Ga1 In2 Pd9 (P4/mmm) was studied in r2SCAN meta-GGA, where its theoretical band-gap energy equals 0.00 eV.
L10 FePt (P4/mmm) was studied in vdW-DF2, where its longitudinal sound velocity equals 4.21 km/s, its S-wave velocity V_S equals 2.17 km/s and its Debye temperature T_D equals 289 K. When FePt (L1_0, P4/mmm) is measured, the Debye temperature is 340 K (correlated Debye model).
Within r2SCAN meta-GGA, As1 B3 Ga1 N3 (P3m1) is found to have an average volume per atom of 9.2 A^3/atom.
Within r2SCAN meta-GGA, TiCrRhAl (F-43m) is found to have an ε″ (interband, 3 eV) of 19 and an ε″ (interband, 5 eV) of 9.0.
The (0001) surface of LaF3 (P-3c1) (ending in 3 F over F, from the bulk band edges) was studied in r2SCAN meta-GGA, where its E_vac − E_CBM equals 2.14 eV.
Mg4 Ni1 O5 (C2/m) was studied in r²SCAN+U, where its average Mg vibrational frequency ω_av equals 351 1/cm, its average Ni vibrational frequency ω_av equals 230 1/cm and its average O vibrational frequency ω_av equals 447 1/cm.
NbPdAl (I4mm) was studied in r2SCAN meta-GGA, where its E_f equals -0.60 eV atom⁻¹.
Within DFT (PBEsol), Hf1 Mg1 Pd2 (Cmmm) is found to have an average volume per atom of 17.1 A^3/atom.
Fd-3m YRh2(100) on a F-43m ZnS(100) substrate, fit 2 was studied in r²SCAN+rVV10, where its minimum interfacial distance equals 2.40 Å and its interfacial dipole equals -2.99 eV.
Hf1 Nb14 Ta1 (Cmmm) was studied in r2SCAN meta-GGA, where its Bader partial charge averaged over Hf sites equals 0.76 e, its Bader partial charge averaged over Ta sites equals -0.27 e and its Bader partial charge averaged over Nb sites equals -0.03 e.
Within r2SCAN meta-GGA, the Mössbauer signal from 99Ru nuclei in In1 Ru1 Y4 (F-43m) is found to have a Ru Mössbauer shift δ (w.r.t. Ru metal) of 0.20 mm/s, a Ru Mössbauer quadrupole coupling constant e²qQ of 0.52 mm/s, an electric field gradient (EFG) V_zz at ruthenium nuclei of 6.74 ×10²¹ V/m² and a (V_xx − V_yy)/V_zz at the Ru site of 0.00.
Fe1 Mn1 Nb1 Sn1 (F-43m) was studied in r2SCAN meta-GGA, where its highest spin moment in any atom-centred sphere equals 2.94 μ_B.
Within r2SCAN meta-GGA, Ge2 Nb5 Sb1 (I4/mcm) is found to have an average QTAIM atomic volume of Nb of 16.2 Å³, an average QTAIM atomic volume of Ge of 17.8 Å³ and an average QTAIM atomic volume of Sb of 24.0 Å³.
Within r2SCAN meta-GGA, Bi1 Pd1 (P63/mmc) is found to have a K_0 of 100 GPa.
Within r²SCAN+rVV10, 2L-CaThBr6 (remark: this method failed a lab check: normal stiffness) is found to have a normal stiffness K_n of 49.9 GPa/nm.
Vanadium on the Be site in ordered BeSiAs0.5P1.5 (C2) was studied in r²SCAN with HSE06 band edges (remark: further charges may be stable), where its 0–0 transition energy for hole capture starting from charge state 0 equals 1.21 eV, its E_rel (h⁺ capture at q = 0) equals 0.17 eV, its mean energy of the phonons coupled to hole capture by a centre of charge 0 equals 35 meV, its lower bound on the HR factor for hole capture at charge 0 equals 4.8, its classical barrier ΔE_b for non-radiative hole capture in the 0 charge state equals 1.59 eV and its emission peak energy for radiative hole capture in charge state 0 equals 1.04 eV.
Within r²SCAN+U, F9 Rb5 U1 (Cmc21) is found to have a U spin moment magnitude (with SOC) of 1.60 μ_B and a net spin magnetic moment including spin–orbit interaction of 1.90 μB per formula unit.
Within r2SCAN meta-GGA, Co1 Ga4 La1 Rh2 (R-3m) is found to have an E_f of -0.62 eV atom⁻¹.
Within r2SCAN meta-GGA, F3 K3 O3 Te1 (R3) (under biaxial strain of +3% in the (0001) plane) is found to have a theoretical band-gap energy of 3.38 eV.
Al6 Cu1 Ni1 Pt2 (P3m1) was studied in MACE-MPA-0 (machine-learned potential), where its E_f equals -0.69 eV atom⁻¹.
Ca1 Mg5 N6 O2 Ta2 (Pc) was studied in r2SCAN meta-GGA, where its average volume per atom equals 10.6 A^3/atom.
The (011) facet of Ba2 O1 Sn1 Sr1 (Imma) (a half layer of O termination above 2 Ba) was studied in r²SCAN+rVV10, where its tensile surface stress τ averaged over in-plane directions equals 0.0 N/m.
Pt3In on Ge(110) was studied in r²SCAN with HSE06 band edges (remark: this method failed its lab check), where its n-type Schottky barrier equals 0.64 eV and its p-type Schottky barrier equals 0.01 eV.
Within HSE06+D3, BeGeAs2 (I-42d) is found to have a theoretical min. direct gap of 1.59 eV, a theoretical fundamental gap including spin–orbit effects of 1.10 eV, a density of 5.08 g/cc and a ΔE vs. competing phases of -64 meV/atom.